When Bi2 Sb1(01$\bar{1}$2) (space group P$\bar{3}$m1) is calculated with r²SCAN+rVV10, the surface energy is 0.46 J/m².